First-principles data

compound	symmetry	method	result
Sn$_5$Ga$_3$Cu$_3$Ir$_8$Ta$_8$	R3m	r²SCAN	net magnetic moment 0.00 μB per formula unit
P$_2$S$_3$	C2/m	r2SCAN+rVV10	net magnetisation per formula unit 0.00 μ_B
MgBi$_2$O$_6$	Pbcn	r²SCAN	net magnetisation per formula unit 0.00 μ_B
BaLiRb$_2$Cl$_5$	I4/mcm	PBE	total magnetic moment per formula unit 0.00 μB